{"formula": "LaP5O14", "sg": "P21/c", "xc": "DFT (r2SCAN)", "energy above the convex hull [meV atom⁻¹]": 0.0, "cohesive energy [eV/atom]": 5.58, "ρ [g cm⁻³]": 3.23}
{"formula": "BaAl2P2", "sg": "#11", "xc": "DFT (r2SCAN)", "average electron effective mass [m_e]": 0.40}
{"formula": "Ni9RuAl2", "sg": "#123", "xc": "DFT (r2SCAN)", "Ni 3d contribution to N(EF) in states per eV per Ni atom": 0.78, "Ru 4d contribution to N(EF) in states per eV per Ru atom": 0.58, "Al 3p contribution to N(EF) in states per eV per Al atom": 0.17}
{"formula": "ScAl3N4(010) [Cm] [wurtzite (11-20)] on top of CaGeN2(100) [I-42d]", "xc": "r2SCAN+rVV10", "work of separation W_sep [J m-2]": 1.93, "smallest cross-interface atomic separation [angstrom]": 1.86, "interfacial dipole [eV]": -0.908}
{"formula": "In0.1875Al0.8125As/Ge on GaAs(110)", "xc": "HSE06 with spin–orbit coupling", "ΔEv (In0.1875Al0.8125As relative to Ge) [eV]": -0.979, "theoretical band gap of In0.1875Al0.8125As [eV]": 1.779, "theoretical band gap of Ge [eV]": 0.711}
{"formula": "HfSiO4", "sg": "I41/amd", "case": "B on Si's site next to N on O's site", "xc": "hybrid DFT (HSE06)", "Eb (> 0 is attractive) for Fermi energy at mid-gap [eV]": -0.60, "Eb (> 0 is attractive) for Fermi energy at the conduction band edge [eV]": -0.60, "Eb (> 0 is attractive) for neutral defects [eV]": 1.65}
{"formula": "CaZr2Ir3", "sg": "#123", "xc": "DFT (r2SCAN)", "Zr 4d orbital occupancy per atom": 3.0, "centre of gravity of the occupied Zr 4d states with respect to the Fermi energy [eV]": -3.62, "Ir 5d orbital occupancy per atom": 8.1, "centre of gravity of the occupied Ir 5d states with respect to the Fermi energy [eV]": -3.08}
{"formula": "(001)-oriented PbTi2O5 surface", "sg": "#59", "case": "top layer Pb, then 2 O and 2 Ti, from the bulk band edges", "xc": "hybrid DFT (HSE06)", "CBM depth below vacuum [eV]": 1.45}